First-principles data

With r2SCAN+rVV10, we obtain for MgMnTe2 in P-4m2, #115 a volume of the unit cell (Z = 1) of 128.6 Å³.
With DFT (LDA), we obtain for TaNb2N3 in P-62c, #190 a unit cell volume of 134.6 Å³ and a number of atoms in the cell of 12.